Simulation summary

orthorhombic NaLiCrO4 [Cmcm] | r2SCAN+U | magnetic moment: 0.00 μB per formula unit
orthorhombic Ga5N3S3 [Pmm2] | r2SCAN+rVV10 | magnetic moment per formula unit: 0.00 μB
trigonal Cu2B3N3I2 [P321] | r2SCAN+rVV10 | total magnetic moment: 0.00 μB per formula unit
monoclinic Ag2Ni2AsO6 [C2/m] | r2SCAN+U | net magnetic moment: 3.00 μB/formula unit
Bi2NiHfO6 [P21/c] | HSE06+D3 | total spin moment per formula unit: 0.00 μB
cubic ZrFe4Pd [F-43m] | DFT-r2SCAN | total spin moment per formula unit: 9.60 μB
cubic AcCoO3 [Pm-3m] | r2SCAN+U | total magnetic moment: 2.0 μB per formula unit
Y3GaTe2 [C2/m] | DFT-r2SCAN | magnetic moment: 0.00 μB/formula unit
cubic Mg16CdAl12 [I-43m] | DFT-r2SCAN | magnetic moment: 0.00 μB per formula unit
triclinic As2O2S [P1] | r2SCAN+rVV10 | net moment per formula unit: 0.00 μB
trigonal Ca2GdAu14Sb [P3m1] | PBE+U (remark: another spin order may be lower) | net moment per formula unit: 7.43 μB
tetragonal MgNiO2 [P4/mmm] | DFT-r2SCAN (remark: other calculations of this phase find no net moment) | magnetic moment: 2.0 μB per formula unit